{"compound": "Hf4C2TeSe", "space_group": "P-6m2", "method": "r²SCAN", "CIELAB lightness L*": 73, "CIE a*": 2, "yellowness (b*)": 10, "C*": 10}
{"compound": "SrGa₅", "space_group": "I4/mmm", "method": "r²SCAN", "CIELAB lightness L*": 82, "CIE a*": 1, "yellowness (b*)": 1, "C*": 1}
{"compound": "LaMn2C2", "space_group": "Fddd", "method": "r²SCAN", "CIELAB lightness L*": 74, "CIE a*": 0.00, "yellowness (b*)": 3, "C*": 3}
{"compound": "SrNi₉P₅", "space_group": "P6₃/mmc", "method": "r²SCAN", "CIELAB lightness L*": 77, "CIE a*": 0.00, "yellowness (b*)": 5, "C*": 5}
{"compound": "BaRhIn", "space_group": "Pnma", "method": "r²SCAN", "CIELAB lightness L*": 80, "CIE a*": 2, "yellowness (b*)": 2, "C*": 3}
{"compound": "SrPd₃Bi₃", "space_group": "P6₃/m", "method": "r2SCAN+rVV10", "CIELAB lightness L*": 77, "CIE a*": 1, "yellowness (b*)": 6, "C*": 6}
{"compound": "MgZn₁₃", "space_group": "Fm3̄c", "method": "r²SCAN", "CIELAB lightness L*": 91, "CIE a*": -2, "yellowness (b*)": 1, "C*": 2}
{"compound": "Sc₆PSe₂S₃", "space_group": "C2/m", "method": "r²SCAN", "CIELAB lightness L*": 61, "CIE a*": 19, "yellowness (b*)": 34, "C*": 39}
{"compound": "Zr₂CoRu", "space_group": "P4/mmm", "method": "r²SCAN", "CIELAB lightness L*": 75, "CIE a*": -1, "yellowness (b*)": -2, "C*": 2}
{"compound": "Ba₂HfTaS₆", "space_group": "R3̄m", "method": "r²SCAN", "CIELAB lightness L*": 63, "CIE a*": -5, "yellowness (b*)": 1, "C*": 5}
{"compound": "MoCr4Ga", "space_group": "F-43m", "method": "r²SCAN", "CIELAB lightness L*": 83, "CIE a*": -4, "yellowness (b*)": 0.00, "C*": 4}
{"compound": "Ca₂NiCu₂", "space_group": "Immm", "method": "r²SCAN", "CIELAB lightness L*": 81, "CIE a*": 0.00, "yellowness (b*)": 6, "C*": 7}